{"compound": "LiRu3O8", "space_group": "No. 14", "method": "r2SCAN", "magnetic moment per formula unit [μB]": 0.00}
{"compound": "H3Cu2O3I", "space_group": "No. 166", "method": "r2SCAN", "remark": "another spin order may be lower", "magnetic moment per formula unit [μB]": 2.00}
{"compound": "Ba2CuSeO6", "space_group": "No. 139", "method": "HSE06", "magnetic moment per formula unit [μB]": 0.00}
{"compound": "Li5Zn2Al5H4", "space_group": "No. 166", "method": "r²SCAN+rVV10", "magnetic moment per formula unit [μB]": 0.00}
{"compound": "MgSc5Mn3Ni3", "space_group": "Imm2", "method": "PBEsol", "remark": "another spin order may be lower", "magnetic moment per formula unit [μB]": 7.11}
{"compound": "MgCN2", "space_group": "I-42d", "method": "r²SCAN+rVV10", "magnetic moment per formula unit [μB]": 0.00}
{"compound": "MnCdNi2", "space_group": "No. 139", "method": "HSE12s", "magnetic moment per formula unit [μB]": 0.00}
{"compound": "Be2ScAlTe5", "space_group": "P3m1", "method": "r²SCAN+rVV10", "magnetic moment per formula unit [μB]": 0.00}